First-principles data

We ran r2SCAN+U on F3Fe2O (C2/m) and found that its V/N is 12 A^3/atom. We ran PBEsol on one-dimensional long-period superstructure Cu3Pd (P4/mmm) (external pressure of 3 GPa) and found that its (V − V_0)/V_0 is -1.571 %. We ran r²SCAN on K4O6RuTi (Amm2) and found that its calculated minimum direct band gap is 1.15 eV. We ran PBE on PO2 (R3m) and found that its density is 1.84 g cm⁻³, its energy above the lowest-energy combination of other phases is 26 meV/atom and its cohesive energy is 5.02 eV per atom. Measurements on PO2 (phase not stated) find a density of 2.54 g/cm³ (single crystal, 296 K). We ran PBEsol on the (111) surface of PbF2 (Fm-3m) (3.4 Å film) and found that its surface formation energy is 0.3 J m-2. We ran r2SCAN+rVV10 on Mo3TeSe3 (R-3) and found that its V/N is 22 A^3/atom. When wurtzite zinc sulphide (P6_3mc) (+1.5% biaxial strain in (0001), no Poisson relaxation) is calculated with PBEsol, the E(ε) − E(0) is 4.124 meV/atom and the ⟨σ_∥⟩ (tension positive) is 2.634 GPa. We ran r²SCAN on AlMnPd (P6_3/mmc) and found that its net magnetization is 1.3 Bohr magnetons per atom. When Au2MgPr (P6_3/mmc) is calculated with a learned potential, Reuss's bound at 300 K, on a structure that the potential relaxed and DFT didn't, the MLIP-predicted bulk modulus (Reuss average) at 300 K is 85.5 GPa. We ran LDA on a nanosheet of 3R-ZIS (1 ML) and found that its energy of cleavage is 0.6 J m-2. We ran r²SCAN on Li6Cu2Zn3O8 (Pmm2) and found that its largest local moment is 0.64 μ_B, its J_s is 0.00 T and its energetic preference for ferromagnetism over the lowest-lying alternative ordering is -3 meV per magnetic atom. When rock-salt hafnium monocarbide is calculated with r²SCAN, the mean density of states in a window of roughly ±0.2 eV centred on E_F is 0.121 states/eV per atom, the ħω_p (directional average) is 3.673 eV and the (ρλ)_avg over directions is 27.93 10⁻¹⁶ Ω m². We ran r2SCAN+rVV10 on Li2S6Ti3 (R-3) and found that its plasma energy (minimum over polarisation directions) is 1.24 eV, its solar absorptance α_s (flat surface) is 66 %, its LSPR quality factor −ε′/ε″ (λ = 633 nm) is 0.00 and its optical reflectivity at a wavelength of 633 nm is 36 %. We ran PBE+D3(BJ) on a nanosheet of HfS5SeSn2 (Cm) (1 ML) and found that its energy of cleavage is 0.3 J m-2. When indium(I) iodide (P6_3/mmc) (cell parameters taken from LaI) is calculated with MACE-MPA-0 (machine-learned potential), the bulk elastic modulus is 26 GPa. We ran r²SCAN on HInS2 (Pmn2_1) and found that its V/N is 20 A^3/atom. We ran r²SCAN on NaO6OsPr2 (P2_1/c) (remark: 4f moments left out) and found that its largest local moment is 1.38 μ_B, its J_s is 0.00 T and its energetic preference for ferromagnetism over the lowest-lying alternative ordering is -12 meV per magnetic atom. We ran r²SCAN on pseudobrookite-type O5Sc2Ti and found that its density is 3.62 g cm⁻³ and its cohesive energy is 7.02 eV per atom. We ran PBEsol on palladinite (palladium(II) oxide) and found that its length of lattice vector a is 3.043 angstrom, its unit-cell parameter c is 5.365 angstrom, its density is 8.181 g cm⁻³ and its mean nearest-neighbour distance is 2.028 angstrom. Measurements on it find a = 3.043 Å (tetragonal) and a density of 8.3 g/cm³ (tetragonal, 298 K). When MgO2Zn (P4/mmm) (+2.4% isotropic strain within the (001) plane) is calculated with rigid-ion Morse (force field), the V/N is 10 A^3/atom. We ran r2SCAN, averaged at 300 K on P2Rb3Sc (Ibam) and found that its average hole effective mass is 0.92 m0. When Al2CuIr (P4/mmm) is calculated with PBE (remark: doubtful: it includes the strain energy of another functional's geometry), the formation energy from the elements is -0.5 eV per atom. When LaCuTeSe (P21/m) is calculated with r2SCAN with spin-orbit coupling, the E_g (r2SCAN+SOC) is 0.78 eV. We ran r2SCAN+U on MnNaO4Sb (P4/nmm) and found that its density is 4.84 g cm⁻³ and its energy above the lowest-energy combination of other phases is 146 meV/atom. We ran r2SCAN+rVV10 on CsZnP (P-6m2) and found that its net magnetization is 0.0 Bohr magnetons per atom. When AlIn (P4/mmm) is calculated with r²SCAN, the mean density of states in a window of roughly ±0.4 eV centred on E_F is 0.413 states/eV per atom. We ran r²SCAN on praseodymium orthotantalate (P2/c) and found that its density is 7.93 g cm⁻³ and its energy above the lowest-energy combination of other phases is -66 meV/atom. We ran r2SCAN+rVV10 on CoO2Tl (I-42d) and found that its density is 8.05 g cm⁻³, its energy above the lowest-energy combination of other phases is 137 meV/atom, its cohesive energy is 4.25 eV per atom and its D(E_F) is 0.05 per eV per atom. When CsCl-type CoTi (-2.25% axial strain in the [111] direction) is calculated with LDA (remark: doubtful), the V/N is 12 A^3/atom. We ran PBEsol on rock-salt lead(II) sulfide and found that its Voigt-Reuss-Hill Poisson ratio ν_VRH is 0.268, its longitudinal sound velocity v_l (polycrystalline) is 3.678 km s⁻¹, its v_t (polycrystal) is 2.072 km s⁻¹ and its elastic-constant Debye temperature T_D is 232.5 K. Experiment gives it a Poisson's ratio of 0.28 (rock salt, ultrasonic sound velocity), a longitudinal speed of sound of 3450 m/s (300 K, ultrasonic pulse-echo), a transverse speed of sound of 1900 m/s, or 1.9 km/s (300 K, ultrasonic pulse-echo) and a Debye temperature of 227 K (cubic, single crystal). We ran PBE+U on Cs2RbCo3F9 (P63/mmc) and found that its largest local spin magnetic moment μ_spin is 2.820 μ_B. When CoMnPd2 (Pmmm) is calculated with PBE, the Voigt-Reuss-Hill Poisson ratio ν_VRH is 0.306, the longitudinal sound velocity v_l (polycrystalline) is 5.053 km s⁻¹, the v_t (polycrystal) is 2.669 km s⁻¹ and the elastic-constant Debye temperature T_D is 367.8 K.